Calculated properties

formula, space group, method, result
Na2Cr2US6, C2/m, r2SCAN meta-GGA, energy above hull 21 meV/atom; cohesive energy 4.34 eV/atom; density 4.14 g/cm³; formation energy with spin-orbit coupling -1.402 eV/atom
Ra2SrF6, Immm, r2SCAN meta-GGA, energy above hull 23 meV/atom; cohesive energy 5.22 eV/atom; density 6.09 g/cm³; formation energy with spin-orbit coupling -4.103 eV/atom
K₃Na₃ScCl₈, R-3m, r²SCAN+rVV10, energy above hull 51 meV/atom; cohesive energy 3.59 eV/atom; density 2.13 g/cm³
Ca5Y3Mn3Ti5O24, P1, r²SCAN+U, energy above hull 15 meV/atom; density 4.64 g/cm³
TlBaScCl6, P-31c, r²SCAN+rVV10, energy above hull 71 meV/atom; cohesive energy 4.19 eV/atom; density 3.50 g/cm³; formation energy with spin-orbit coupling -2.321 eV/atom
RbCu₂MoBr₈, P-1, r²SCAN+U+rVV10, energy above hull 45 meV/atom; density 4.37 g/cm³
Ba₃PbF₈, I4/mmm, r2SCAN meta-GGA, energy above hull 5 meV/atom; cohesive energy 5.10 eV/atom; density 5.57 g/cm³; formation energy with spin-orbit coupling -3.740 eV/atom
KLuMo2O8, Pbcn, r2SCAN meta-GGA, energy above hull 0.0 meV/atom; cohesive energy 5.88 eV/atom; density 4.86 g/cm³
Cs₂Pb₂S₃, P2₁/c, r²SCAN+rVV10, energy above hull 10 meV/atom; cohesive energy 3.39 eV/atom; density 5.24 g/cm³; formation energy with spin-orbit coupling -0.917 eV/atom
RbMnNpO₆, P312, r2SCAN meta-GGA, energy above hull 102 meV/atom; cohesive energy 5.15 eV/atom; density 5.24 g/cm³; formation energy with spin-orbit coupling -2.374 eV/atom
AuS₂Br₂, P-1, r²SCAN+rVV10, energy above hull 1 meV/atom; cohesive energy 2.69 eV/atom; density 5.09 g/cm³; formation energy with spin-orbit coupling -0.107 eV/atom
La₂PdTe₃, Pnma, r²SCAN+rVV10, energy above hull 0.0 meV/atom; cohesive energy 5.01 eV/atom; density 7.24 g/cm³; formation energy with spin-orbit coupling -1.598 eV/atom
C₈H₇KO₂S, P2₁/c, r²SCAN+rVV10, energy above hull 198 meV/atom; cohesive energy 4.93 eV/atom; density 1.63 g/cm³
Ba₂MgIn₂P₄, C2/m, r²SCAN+rVV10, energy above hull 71 meV/atom; cohesive energy 3.70 eV/atom; density 4.71 g/cm³
AcFeIO₆, P312, r2SCAN meta-GGA, energy above hull 65 meV/atom; cohesive energy 4.60 eV/atom; density 6.43 g/cm³; formation energy with spin-orbit coupling -1.646 eV/atom
TlNpS₂F, P2₁/m, r²SCAN+rVV10, energy above hull 101 meV/atom; cohesive energy 4.79 eV/atom; density 6.76 g/cm³
Ba₃(BH₄)₃(BO₃), Cmc2₁, r2SCAN meta-GGA, energy above hull 0.0 meV/atom; cohesive energy 4.18 eV/atom; density 2.96 g/cm³
C10H10Br2Cl6N2Sn, P21/c, r²SCAN+rVV10, energy above hull 195 meV/atom; cohesive energy 4.35 eV/atom; density 2.31 g/cm³; formation energy with spin-orbit coupling -0.336 eV/atom
TlPbPO4, P21/m, r²SCAN+rVV10, energy above hull 53 meV/atom; cohesive energy 4.81 eV/atom; density 6.75 g/cm³; formation energy with spin-orbit coupling -1.827 eV/atom
Cs₂Rb₃AtO₆, C2/m, r2SCAN meta-GGA, energy above hull 0.0 meV/atom; density 5.32 g/cm³; formation energy with spin-orbit coupling -1.153 eV/atom
C13H7Cl3O2, P-1, r²SCAN+rVV10, energy above hull 270 meV/atom; cohesive energy 5.22 eV/atom; density 1.66 g/cm³